Simulation summary

Compound  Space group  System  Functional  Remark  Result
silicon oxide phosphate  #148  -  r2SCAN+rVV10  -  density 2.82 g/cm³; energy above competing phases -4 meV/atom; cohesive energy 5.88 eV/atom
Zr$_{3}$Te$_{4}$S$_{2}$  #156  -  r2SCAN+rVV10  -  nearest neighbours (Zr–S) 2.57 Å; nearest neighbours (Zr–Te) 2.89 Å
SnSiGe$_{5}$C  #6  -  PET-MAD-S 1.6 (machine-learned potential)  -  longitudinal speed of sound in a polycrystal 5.068 km/s; transverse speed of sound in a polycrystal 2.951 km/s; elastic Debye temperature 355.3 K
Sr$_{6}$(BP$_{4}$O$_{16}$)(PO$_{4}$)  #120  -  DFT-r2SCAN  -  electronic permittivity 2.60; ionic permittivity 7.97; refractive index 1.61; birefringence 0.001; reflectance below the gap 0.055; electronic polarisability 37.8 Å³ per formula unit
ZnAc$_{2}$O$_{4}$  #139  -  DFT-PBEsol  -  calculated smallest direct gap 2.882 eV
InAlO3  P63/mmc  interstitial Al  r2SCAN with HSE06 band edges  further charges may be stable  zero phonon line (hole capture at charge +2) 2.67 eV; relaxation energy (hole capture at charge +2) 1.25 eV; emission peak if radiative (hole capture at charge +2) 1.41 eV; emission width at 300 K (hole capture at charge +2) 0.74 eV
cubic SrTiO3  Pm-3m  Mo on Sr's site  r2SCAN with HSE06 band edges  further charges may be stable; The perfect crystal gains by a distortion that a defect or a carrier set off in another calculation, so it is probably unstable at 0 K, and these numbers are for the undistorted form  relaxation energy (hole capture at charge +3) 0.89 eV; mean phonon energy (hole capture at charge +3) 61 meV; lower bound on the Huang Rhys factor (hole capture at charge +3) 14.5
Ag$_{8}$GeS$_{6}$  #33  -  r2SCAN shifted to the HSE06 gap  -  refractive index at long wavelengths 2.73; electronic permittivity 7.45; refractive index at 589 nm 3.02; birefringence at long wavelengths 0.057; birefringence at 589 nm 0.047; onset of direct absorption at 1 per μm 1.69 eV
Ca2P2S6  P21/c  (100) surface, ending in S over S and Ca  DFT-r2SCAN  -  surface energy 0.28 J/m²
Ra$_{2}$ScNbO$_{6}$  #225  -  DFT-r2SCAN  -  electrons per atom (filled shells, Sc 3d) 1.2; band centre from the valence band top (filled shells, Sc 3d) -2.27 eV; electrons per atom (filled shells, Nb 4d) 2.6; band centre from the valence band top (filled shells, Nb 4d) -3.10 eV; electrons per atom (filled shells, O 2p) 5.1; band centre from the valence band top (filled shells, O 2p) -1.67 eV
trigonal caesium antimony chloride  #164  -  DFT-HSE06  -  electronic permittivity 3.49; refractive index 1.87; birefringence 0.010; reflectance below the gap 0.092; electronic polarisability 48.6 Å³ per formula unit
Ba$_{2}$SnBi$_{2}$  #71  -  r2SCAN+rVV10  -  volume 37.6 Å³ per atom
NiIr3  I4/mmm  -  r2SCAN+rVV10  -  shear modulus 182 GPa; Young's modulus 463 GPa
Li$_{5}$SbS$_{4}$  #71  -  DFT-r2SCAN  -  energy above hull 78 meV/atom; cohesive energy 3.37 eV/atom; density 2.55 g/cm³; formation energy with spin-orbit coupling -1.144 eV/atom
Ba$_{3}$Sr$_{2}$CaPd$_{3}$Ag$_{3}$  #5  -2% biaxial strain in the (100) plane  DFT-r2SCAN  -  volume 29.8 Å³ per atom
zinc-blende AlAs  F-43m  Be on Al's site next to Te on As's site  DFT-r2SCAN  -  lowest energy found relative to the nearest pair (charge 0, 4.71 Å apart) 0.32 eV
ScH$_{2}$Br  #166  -  r2SCAN+rVV10  -  electrons per atom (filled shells, Sc 3d) 1.8; band centre from the valence band top (filled shells, Sc 3d) -4.58 eV; electrons per atom (filled shells, H 1s) 1.2; band centre from the valence band top (filled shells, H 1s) -5.40 eV; electrons per atom (filled shells, Br 4p) 5.3; band centre from the valence band top (filled shells, Br 4p) -4.60 eV
SrCaIr$_{4}$Ge$_{4}$  #65  -  vdW-DF-C09  -  volume 18.4 Å³ per atom
Ir$_{2}$TaAl  #123  -  DFT-r2SCAN  metallic, and in good metals electrons carry most of the heat  bulk over shear modulus 1.88; longitudinal sound speed 5.28 km/s; transverse sound speed 2.95 km/s; mean sound speed 3.28 km/s; Debye temperature 399 K; minimum lattice thermal conductivity 1.0 W/(m K)
gallium orthovanadate  #63  $\mathrm{N_{O}}$, site 8g at 0.23 0.98 0.25, in the growth that favours it most  r2SCAN with HSE06 band edges  further charges may be stable  formation energy with Fermi level in mid gap 3.89 eV
Sr$_{2}$NiRhO$_{6}$  #14  -  r2SCAN+U  -  elastic constant (C11) 222 GPa; elastic constant (C12) 98.8 GPa; elastic constant (C13) 128 GPa; elastic constant (C22) 227 GPa; elastic constant (C23) 99.6 GPa; elastic constant (C33) 219 GPa
NaLiCu2F8  I422  -  DFT-r2SCAN  -  electrons per atom (filled shells, Cu 3d) 8.8; band centre from the valence band top (filled shells, Cu 3d) -2.14 eV; electrons per atom (filled shells, F 2p) 5.6; band centre from the valence band top (filled shells, F 2p) -2.22 eV
BaZnTe₂O₇  Ama2  conduction electrons  r2SCAN+SOC  -  Seebeck coefficient at 900 K (doping 1e+18 per cm³) -691 μV/K; Seebeck coefficient at 900 K (doping 1e+19 per cm³) -493 μV/K; Seebeck coefficient at 900 K (doping 1e+20 per cm³) -294 μV/K; Seebeck coefficient at 900 K (doping 1e+21 per cm³) -92 μV/K
SrScIn$_{4}$O$_{8}$  #160  -  DFT-r2SCAN  -  electrons per atom (filled shells, O 2p) 5.0; band centre from the Fermi level (filled shells, O 2p) -4.97 eV
La3Ir4Al7  C2/m  -  DFT-r2SCAN  -  shear modulus 36.5 GPa; Young's modulus 98.8 GPa; Poisson ratio 0.35; density 8.48 g/cm³; hydrostatic bulk modulus 111 GPa; universal anisotropy index 0.87
vanadium(II) iodide  #166  -  r2SCAN+U+rVV10  -  volume 32.6 Å³ per atom
PdPtAgBi  #216  -  DFT-r2SCAN  -  volume 18.3 Å³ per atom
Bi$_{6}$TeO$_{12}$  #148  -  DFT-r2SCAN  -  elastic Debye temperature 232.2 K
bismuth telluride iodide  #11  $\mathrm{Bi_{Te}}$  r2SCAN+rVV10 with HSE06 band edges  further charges may be stable  emission width at 300 K (electron capture at charge 0) 0.24 eV
YPtAs  #194  -  DFT-HSE06  -  calculated band gap with spin-orbit coupling 0.00 eV
Sc$_{3}$Ga$_{2}$Al$_{4}$  #12  -  DFT-r2SCAN  -  volume 17.9 Å³ per atom
Ag12Te6Se  R-3  -  DFT-r2SCAN  -  states at the Fermi level per eV per atom of its element (Ag 4d) 0.14; states at the Fermi level per eV per atom of its element (Te 5s) 0.006; states at the Fermi level per eV per atom of its element (Te 5p) 0.93; states at the Fermi level per eV per atom of its element (Se 4p) 0.96